Formula, Space group, System, Functional, Remark, me* [m_0]
Cs₃Ca₂CuCl₉, No. 12, -, r2SCAN+rVV10, -, 8.00
RbGe₂SiP₃, No. 26, -, r2SCAN+rVV10, -, 0.43
quadruple perovskite DyCu₃Fe₄O₁₂, No. 204, -, r2SCAN+U, -, 13.00
ordered Zn₀.₂₅Cd₀.₇₅Te, No. 25, -, r2SCAN meta-GGA, -, 0.09
Sr₂ZnAs₂, No. 36, -, r2SCAN+rVV10, -, 0.17
Mg₄ZnCdS₆, No. 5, -, r2SCAN meta-GGA, doubtful, 0.35
Sr₄Zr₃O₁₀, No. 139, "+3% uniaxial strain along [100], other dimensions held", TM, -, 0.54
KInS₂, No. 119, -, DFT (PBEsol), -, 0.23
NaIn(SeO₄)₂, No. 12, -, r2SCAN meta-GGA, -, 0.52
MgBeSi₂As₄, No. 82, -3% biaxial strain in the (001) plane, LAK, -, 0.35
KHo(SO4)2·H2O, P21/c, -, r2SCAN meta-GGA, -, 0.58
AuI, No. 12, "two-dimensional structure, 1 layer", r2SCAN+D3(BJ), -, 1.16
Rb₂OsBr₂Cl₄, No. 69, -, r2SCAN+rVV10, -, 7.20
matlockite-type BiOCl, -, -, r2SCAN+rVV10, -, 0.37
Na2SnSi2O7, P-1, -, r2SCAN meta-GGA, -, 0.47
KNaNpO₃, No. 11, -, r2SCAN meta-GGA, -, 8.10
TiSe2I2, C2/m, -, r2SCAN+D3(BJ)-ATM, doubtful, 1.33
Y₂S₃, No. 11, -, r2SCAN meta-GGA, -, 0.80
rock-salt YN, Fm-3m, -, r2SCAN meta-GGA, -, 0.23
TaNbP₂O₁₀, No. 38, -, r2SCAN meta-GGA, -, 2.18
MgAl2Se4, R-3m, -, MS1, -, 0.21
BaSrCuAsO, No. 8, -, r2SCAN meta-GGA, -, 0.89
In₃O₃N, No. 166, -, r2SCAN meta-GGA, -, 0.16
Sr₂MnCl₆, No. 14, -, r2SCAN+U+rVV10, -, 4.50